Calculated properties

Within r2SCAN, GdTaN2 [P6_3/mmc] is found to have a conventional cell volume (8 atoms) of 98.56 Å³. Within GFN1-xTB (tight binding), Ge3Sn [P6_3mc] is found to have a conventional cell volume (8 atoms) of 209.2 Å³ and a volume per atom of 26.15 Å³. ZrO2 [P42/nmc] was studied in r2SCAN, where its conventional cell volume equals 67.86 Å³ and its number of formula units Z equals 2. Co2B6O9ClF2(NO3) [R3] was studied in r2SCAN+U+rVV10, where its conventional cell volume (hexagonal axes, 72 atoms) equals 743.0 Å³. LiInTe2 [Pnnm] was studied in HSE06, where its conventional cell volume (8 atoms) equals 218.5 Å³ and its volume per atom equals 27.32 Å³. LaMoO4Cl [P2_1/c] was studied in r2SCAN, where its conventional cell volume equals 451.4 Å³ and its number of formula units Z equals 4. Cu2SnTe3 [Imm2] was studied in PET-OMat-S (machine-learned potential), where its conventional cell volume (12 atoms) equals 353.0 Å³. CdZn3SeS3 [R3m] was studied in HSEsol, where its conventional cell volume (hexagonal axes) equals 510.7 Å³ and its number of formula units Z equals 3.